With derived from the RPA on a second structure type (on r²SCAN's orbitals), we obtain for YPtBi in F-43m an absolute RPA energy difference from the ZrBeSi-type form of 268 meV per atom.